Simulation summary

When HfInAgS$_4$ (Imma) is calculated with r²SCAN shifted to the HSE06 gap, the calculated E$_{onset}$ − E$_g$ is 0.23 eV, the direct absorption edge (α = 10 μm⁻¹) is 2.56 eV, the coefficient of direct absorption for 589 nm light is 2.1 per μm and the limiting efficiency of a 0.5-micrometre-thick solar cell based on the direct absorption spectrum is 24.2 %.

We ran MACE-MPA-0 (machine-learned potential) on SrSn5 (P6/mmm) and found that its average volume per atom is 29.0 Å³ per atom.

When La4Ni2Ag3 (P2/m) is calculated with r²SCAN, the partial DOS of La 5d states at E$_F$ per eV and La atom is 1.06, the partial DOS of La 4f states at E$_F$ per eV and La atom is 0.11, the partial DOS of Ni 3d states at E$_F$ per eV and Ni atom is 0.35 and the partial DOS of Ag 4d states at E$_F$ per eV and Ag atom is 0.055.

When Li2MgO2 (Ibca) (no spin) is calculated with r²SCAN+U, the calculated bandgap energy is 4.65 eV.